| Crystal | Space group | Method | Result |
|---|---|---|---|
| V6FeIr | Amm2 | r2SCAN meta-GGA | unit cell volume 207.7 Å³; number of atoms in the cell 16; volume per atom 12.98 Å³ |
| Ti5VRh6 | Immm | r2SCAN+D3(BJ) | unit cell volume (24 atoms) 342.1 Å³ |
| monoclinic HfTi4S10 | #12 | rVV10 | unit cell volume (30 atoms) 607.7 Å³; volume per atom 20.26 Å³ |
| orthorhombic aluminium molybdate | - | HSE06 hybrid DFT | unit cell volume (Z = 4) 1045 Å³ |
| orthorhombic Pb2SrTi3O9 | #38 | GGA-PBEsol | volume of the conventional unit cell (30 atoms) 364.8 Å³ |
| trigonal Co3Cu2 | #156 | PET-OMat-S (machine-learned potential) | unit cell volume 112.3 Å³; number of formula units Z 2; volume per atom 11.23 Å³ |
| tetragonal K2Eu2OTe2 | #139 | r2SCAN+rVV10 | cell volume V 428.8 Å³; number of formula units Z 2 |
| hexagonal MnFeAs | #189 | r2SCAN meta-GGA | unit-cell volume 117.7 Å³; number of formula units Z 3 |